Computed values

Sr4ZnIn in P4/mmm | PBEsol | unit cell volume (6 atoms) 221.4 Å³
LiMnRe₃O₁₂ in P1 | r²SCAN+U | unit cell volume (Z = 1) 362.1 Å³ | volume per atom 21.30 Å³
CaCrCl₆ in R3̄ | PBEsol | unit cell volume (hexagonal axes) 554.0 Å³ | number of formula units Z 3
Mg₂YPO₆ in Cc | PBE | unit cell volume (40 atoms) 464.6 Å³